In₂ScLa₂ (No. 71) / r2SCAN / magnetization 0.11 T / spin polarization at EF 19 %
Pd₂SrP (No. 62) / r2SCAN / intraband plasma frequency 2.30 eV / vF,rms 2.97 ×10⁵ m/s / ρ0λ product 29.9 ×10⁻¹⁶ Ω m² / smallest principal plasma frequency 1.26 eV / maximum plasma energy ħω_p 2.95 eV / ρλ product along the best axis 20.0 ×10⁻¹⁶ Ω m²
TlRb₂NaI₆ (No. 148) / PBEsol / lowest q = 0 optical phonon frequency ν_opt (minus sign if imaginary) 21.68 cm-1
Zr2CoH5 (P4/ncc), (001) surface, ending in 4 Zr over 4 H and Co / r2SCAN / work function Φ 3.58 eV
PaCrBi₂O₆ (No. 1) / HSE06 / maximum absolute local magnetic moment on Cr (atomic-sphere integration) 2.67 μB
SbH₃SO₄F₆ (No. 2) / r²SCAN+rVV10 / calculated smallest direct gap 5.51 eV / calculated band gap with SOC 5.48 eV
Ir₉NiCr₂ (No. 123) / r²SCAN+SOC / Cr orbital moment for magnetization along the c axis 0.061 μB / μ_orb of Cr (spins ∥ [110]) 0.061 μB
hexagonal CdSe(101̄0) covered by MoB₂(101̄1) / r²SCAN+rVV10 / shortest interatomic distance across the interface 2.55 Å / interface dipole potential step ΔV -0.560 eV
TiSiTe3 (R-3) / r2SCAN / average spin moment per Ti atom including induced moments 0.87 μB
Ga₄AuAg₃Sr₂ (No. 115) / r2SCAN / CIELAB lightness L* 88 / redness (a*) -2 / yellowness (b*) 6 / C* 6
C₇H₁₁N₃O₄ (No. 4) / r²SCAN+SOC / hole-band spin splitting 0.00 meV / conduction-band spin splitting Δc 0.00 meV
PbRb₄O₄ (No. 2) / r2SCAN / mean force-constant self-term for Rb 41 N/m / mean force-constant self-term for Pb 351 N/m / mean force-constant self-term for O 108 N/m
CrPO₂ (No. 13) / r²SCAN+U / magnetization M 0.00 Bohr magnetons per atom
Zr₄HfMg (No. 11) / r2SCAN / electronic density of states at the Fermi level N(EF) 1.12 per eV per atom
K3CrS3 (C2/m) / r²SCAN+rVV10 / Weiss temperature θW 234 K
PtV₂Ti (No. 131) / r2SCAN / real part ε1 of the complex permittivity for 633 nm light -10 / imaginary part of the dielectric function at 633 nm 33
C2H8Cl3MnN (P21/c) / r²SCAN+rVV10 / modulus of elasticity in shear 6.8 GPa / modulus of elasticity 18.2 GPa / Poisson's ratio 0.33 / ρ 1.97 g/cc / B 16.7 GPa / AU 1.8
In₅CoLa (No. 123) / r2SCAN / bulk modulus B0 64 GPa
UAg₂Rb₂Se₄ (No. 12) / HSE06 / calculated smallest direct gap 2.09 eV
Al₂Pd₉Ti (No. 123) / r2SCAN / ⟨ε2^inter⟩ (800–2500 nm) 41
CuYO₃ (No. 185) / r2SCAN / R at λ = 450 nm 11 % / R at λ = 550 nm 33 % / R at λ = 633 nm 35 % / R at λ = 650 nm 36 %
MgZnO2 (P4/mmm), at 5 GPa / HSE06 / calculated energy gap 3.50 eV [experiment: Mg0.5Zn0.5O (alloy): band gap = 4.5 eV (film, metastable solid solution)]
CuUO4 (P21/c) / r2SCAN / me* at 8° from the (100) plane normal 2.0 mₑ / b-axis electron effective mass 4.5 mₑ / electron effective mass me* at 8° from c 8.8 mₑ
ZnSiN₂(010) covered by Nb₃Pt(100) / r²SCAN+rVV10 / shortest interatomic distance across the interface 2.05 Å / interface dipole potential step ΔV -0.514 eV